According to r²SCAN+U, Mn2Ba2F11 (space group P3_2) has an average Bader charge of Ba of 1.77 e, an average Bader charge of Mn of 2.16 e and an average Bader charge of F of -0.71 e.